Calculations on tetragonal GaPdCaGe₂ [I-4m2] with r²SCAN yield a field gradient Vzz (Ca) of 0.24 ×10²¹ V/m², a field gradient's asymmetry (Ca) of 0.00, a quadrupole coupling size (Ca) of 0.232 MHz, a highest NQR line (Ca) of 0.050 MHz, a field gradient Vzz (Pd) of -3.30 ×10²¹ V/m² and a field gradient's asymmetry (Pd) of 0.00.

Calculations on tetragonal SnAlPt₂Ca [P4/nmm] with PET-MAD-S 1.6 (machine-learned potential) yield an energy of formation of -0.93 eV per atom.

With r2SCAN+rVV10, we obtain for Sr3Ca2P3 [P63/mcm] a mean Bader charge (Sr) of 1.28 e, a mean Bader charge (Ca) of 1.39 e and a mean Bader charge (P) of -2.07 e.

Calculations on rhombohedral Cd₂YPO₆ [R-3] with r²SCAN yield a lowest optical phonon at the zone centre (negative if imaginary) of 71.29 cm⁻¹, a mean electronic relative permittivity of 4.302, a long-wavelength refractive index (mean over directions) of 2.074 and a birefringence (extraordinary less ordinary index) of -0.057.

Calculations on orthorhombic In₃PAsSb [Imm2] with PET-MAD-S 1.6 (machine-learned potential) yield a lowest optical phonon at the zone centre (negative if imaginary) of 47.24 cm⁻¹, a mean lattice thermal conductivity at 300 K of 13.01 W/(m K) and a mean lattice thermal conductivity at 300 K with a single isotope of each element of 13.05 W/(m K).

With r2SCAN+rVV10, we obtain for La3SbI3 [I4132] a mean Bader charge (La) of 1.45 e, a mean Bader charge (Sb) of -1.94 e and a mean Bader charge (I) of -0.80 e.

With r²SCAN, we obtain for post-perovskite RuCaO₃ a bulk modulus of 182 GPa.

Calculations on Ni5AuIn2 [I4/mmm] with WC yield a density of states within about 0.2 eV of the Fermi level of 0.937 states/eV per atom and a largest spin moment on one atom of 0.145 μB.

With r2SCAN+rVV10, we obtain for a film of TiGe₂(001) on PdSe₂(001) (remark: this method failed a lab check: work of separation) a work of separation of 1.04 J/m².

Calculations on rhombohedral NiTe [R-3m] with r2SCAN+rVV10 yield an energy of formation of -0.18 eV per atom. Experimentally, NiTe (P63/mmc) has a formation enthalpy of -38 kJ/mol, or -0.197 eV/atom (298 K).

Calculations on monoclinic Au₅Sr₄Ge₃ [Cm] with r²SCAN yield a states at Fermi level with spin-orbit coupling of 0.31 per eV per atom.

Calculations on rhombohedral Ag₂PdMg₄ [R-3m] with rev-vdW-DF2 yield a density of states within about 0.2 eV of the Fermi level of 0.377 states/eV per atom.

Calculations on tetragonal AlGaMgTe₄ [I-4] with r2SCAN+rVV10 shifted to the HSE06 gap yield a refractive index at long wavelengths of 2.64, an electronic permittivity of 6.97, a refractive index at 589 nm of 2.91, a birefringence at long wavelengths of 0.009, a birefringence at 589 nm of 0.027 and an onset of direct absorption at 1 per μm of 2.81 eV.

Calculations on cubic BN [F-43m] with the RPA on formation and cohesion (on r2SCAN's orbitals) yield a formation energy by the RPA of -1.31 eV per atom and a cohesive energy by the RPA of 6.49 eV per atom. When it is measured, the formation enthalpy is -266.1 kJ/mol, or -1.379 eV/atom (cubic (c-BN), 298 K) and the cohesive energy is 6.5 eV per atom (cubic, corrected for zero-point energy).

Calculations on an O monovacancy (V_{O}) in rhombohedral ZnBiO₃ [R3] (9b site (0.01, 0.31, 0.88), in equilibrium with the compound's decomposition products) with r2SCAN with HSE06 band edges (remark: further charges may be stable) yield a formation energy with Fermi level in mid gap of 0.87 eV.

With PBE0, we obtain for a C–C defect pair (C_{O}–C_{O}) in α-Al₂O₃ [R-3c] (remark: C_O–C_O(+6) may not be converged; C_O–C_O(+4) may not be converged; the host may rearrange around C_O–C_O(+4); a level of C_O–C_O may be missing) a transition level above valence band (+6/+4) of 1.19 eV.

With HSE06 + SOC, we obtain for conduction electrons in layered perovskite Ti₃La₂Li₂O₁₀ a Seebeck coefficient at 600 K (doping 1e+18 per cm³) of -532 μV/K, a Seebeck coefficient at 600 K (doping 1e+19 per cm³) of -334 μV/K, a Seebeck coefficient at 600 K (doping 1e+20 per cm³) of -139 μV/K and a Seebeck coefficient at 600 K (doping 1e+21 per cm³) of -55 μV/K.

Calculations on argyrodite Li₆PO₅Cl with rSCAN yield an energy of formation of -2.41 eV per atom.

With r²SCAN, we obtain for Cu3Au-type ZnPt₃ (remark: without LO-TO splitting) a top optical phonon of 194 cm⁻¹.

Calculations on Ti4Co6Rh2In3Ge [R-3m] with r²SCAN yield a density of 8.44 g/cm³, an energy above competing phases of 136 meV/atom, a cohesive energy of 4.63 eV/atom and a states at Fermi level of 0.50 per eV per atom.

Calculations on monoclinic TaCaKS₄ [P2₁/m] with r2SCAN+rVV10 yield a volume of 26.8 Å³ per atom.

With WC, we obtain for a (110)-oriented orthorhombic Sn₄Zn surface [Ccce] (11.3 Å thick) (remark: doubtful: it includes the strain energy of another functional's geometry) a surface energy of 0.55 J/m².

With r²SCAN, we obtain for cubic Sn₃Ga₂In [Pn-3m] (remark: elastically unstable) an elastic constant (C11) of 58.6 GPa, an elastic constant (C12) of 42.0 GPa and an elastic constant (C44) of -10.0 GPa.

With r²SCAN, we obtain for monoclinic Bi₂Sc₄PSe [P2/m] a calculated band gap of 0.00 eV.

Calculations on tetragonal Fe₂ErSi₂ [I4/mmm] (-2% isotropic strain within the (001) plane) with PBEsol yield a net moment of 0.78 μB per atom.

Calculations on scheelite-type TcAgO₄ [I4₁/a] with HSE06 yield a calculated least direct gap of 2.92 eV and a calculated band gap with spin-orbit coupling of 2.69 eV.

With r2SCAN+rVV10, we obtain for monoclinic YTlBr₄ [C2/m] a layer thickness between outermost nuclei of 3.22 Å, a layer spacing in the crystal of 5.97 Å and a shortest contact between layers of 3.71 Å.

Calculations on orthorhombic MoAgNaO₄ [Pnma] with r²SCAN yield a mean Bader charge (Na) of 0.90 e, a mean Bader charge (Ag) of 0.70 e, a mean Bader charge (Mo) of 2.67 e and a mean Bader charge (O) of -1.07 e.

Calculations on trigonal Mo₃TiSe₂Te₆ [P3m1] (+1% axial strain in the [1-100] direction) with r2SCAN+rVV10 yield a lowest optical phonon at the zone centre (negative if imaginary) of 14.22 cm⁻¹.

With r2SCAN+rVV10, we obtain for monoclinic Ta₂MnS₆ [C2/m] (remark: may be too low, without LO-TO splitting) a highest phonon frequency of 410 cm-1.

With r²SCAN, we obtain for tetragonal ZnAg₂Mg [I-4m2] a states at the Fermi level per eV per atom of its element (Ag 4d) of 0.024 and a states at the Fermi level per eV per atom of its element (Zn 3d) of 0.004.

Calculations on AsTeSe [C2/m] with r2SCAN+rVV10 yield a density of 5.72 g/cm³, an energy above competing phases of 63 meV/atom, a cohesive energy of 2.77 eV/atom and a states at Fermi level of 0.06 per eV per atom.